crystal  space group  method  result
KSn2I5  I4/mcm  PET-MAD-S 1.6 (machine-learned potential)  cell volume V 1275 Å³; number of atoms in the cell 32
B4Sb3Zn  P1  r2SCAN+rVV10  cell volume V (Z = 9) 1264 Å³